Calculated properties

crystal	symmetry	method	density [g/cm^3]
tetragonal V-Cr-Ga compound VCr5Ga2	P-4m2	r2SCAN	7.74